1. CsPSe3 (C2/c, #15): r²SCAN+rVV10 magnetic moment 0.0 μB per atom